{"formula": "YRuO4", "sg": "P21/c", "case": "(10-1) surface, ending in 2 O over O", "xc": "r2SCAN", "specific surface energy [J m-2]": 1.5}
{"formula": "Ag5Te3", "sg": "I4/mcm", "case": "(111) surface", "xc": "r2SCAN+rVV10", "remark": "perhaps lowered by a distortion", "specific surface energy [J m-2]": 0.3}
{"formula": "C8H8CoN4O2S2", "sg": "P21/c", "case": "(010) surface, ending in H over H and C", "xc": "r2SCAN+rVV10", "specific surface energy [J m-2]": 0.1}
{"formula": "PtSn2", "sg": "P21/c", "case": "(010) surface, 13.1 Å film", "xc": "HSE06", "remark": "doubtful: it includes the strain energy of another functional's geometry", "specific surface energy [J m-2]": 0.8}
{"formula": "Ti₂NbC₂", "sg": "C2/c, #15", "case": "(111̄) slab", "xc": "r2SCAN", "specific surface energy [J m-2]": 2.5}
{"formula": "CsAlAs₂Se₅", "sg": "P1, #1", "case": "(010) slab", "xc": "r2SCAN", "remark": "may be polar", "specific surface energy [J m-2]": 0.3}
{"formula": "stannite Cu₂CdGeTe₄", "case": "(001) slab", "xc": "r2SCAN+rVV10", "specific surface energy [J m-2]": 0.5}
{"formula": "NiP2O6", "sg": "C2/c", "case": "(110) surface, ending in Ni over half a plane of Ni and O", "xc": "r2SCAN+U", "specific surface energy [J m-2]": 0.9}